Calculated properties

C8H12N12 [P21/c, no. 14]; r²SCAN+rVV10; unit cell volume: 605.4 Å³; number of formula units Z: 2; volume per atom: 9.460 Å³